PaGe3 in Pm-3m was studied in r²SCAN, where its E above hull equals 0.0 meV per atom, its cohesive energy per atom equals 4.91 eV/atom, its DOS(E_F) equals 0.64 per eV per atom, its band-structure Sommerfeld coefficient γ_band equals 6.00 mJ/(mol K²), its density equals 9.68 g/cm^3 and its E_form (SOC) equals -0.413 eV/atom. Zn5Sr2Ge3 in P4mm was studied in r²SCAN, where its E above hull equals 2 meV per atom, its cohesive energy per atom equals 2.68 eV/atom, its DOS(E_F) equals 0.24 per eV per atom, its band-structure Sommerfeld coefficient γ_band equals 5.7 mJ/(mol K²) and its density equals 6.00 g/cm^3. Al3Au4MgLa2 in P-4m2 was studied in r²SCAN, where its E above hull equals 16 meV per atom, its cohesive energy per atom equals 4.19 eV/atom, its DOS(E_F) equals 0.65 per eV per atom, its band-structure Sommerfeld coefficient γ_band equals 15.3 mJ/(mol K²), its density equals 9.11 g/cm^3 and its E_form (SOC) equals -0.815 eV/atom. RuNiCr in P2_1/m was studied in r²SCAN, where its E above hull equals 88 meV per atom, its cohesive energy per atom equals 4.72 eV/atom, its DOS(E_F) equals 0.86 per eV per atom, its band-structure Sommerfeld coefficient γ_band equals 6.09 mJ/(mol K²) and its density equals 9.59 g/cm^3. Bi4Cd3Ba2 in Cmce was studied in r2SCAN+rVV10, where its E above hull equals 0.0 meV per atom, its cohesive energy per atom equals 2.67 eV/atom, its DOS(E_F) equals 0.32 per eV per atom, its band-structure Sommerfeld coefficient γ_band equals 6.84 mJ/(mol K²), its density equals 8.49 g/cm^3 and its E_form (SOC) equals -0.600 eV/atom. Within r²SCAN, Au5Ni in Cmmm is found to have an E above hull of 66 meV per atom, a cohesive energy per atom of 3.56 eV/atom, a DOS(E_F) of 0.43 per eV per atom, a band-structure Sommerfeld coefficient γ_band of 6.06 mJ/(mol K²), a density of 17.61 g/cm^3 and an E_form (SOC) of 0.054 eV/atom. Within r²SCAN, Al3AgMg in P-1 is found to have an E above hull of 109 meV per atom, a cohesive energy per atom of 3.05 eV/atom, a DOS(E_F) of 0.32 per eV per atom, a band-structure Sommerfeld coefficient γ_band of 3.80 mJ/(mol K²) and a density of 3.97 g/cm^3. Cu2RhBa8 in C2/m was studied in r2SCAN+rVV10, where its E above hull equals 60 meV per atom, its cohesive energy per atom equals 2.93 eV/atom, its DOS(E_F) equals 0.60 per eV per atom, its band-structure Sommerfeld coefficient γ_band equals 15.6 mJ/(mol K²) and its density equals 4.16 g/cm^3.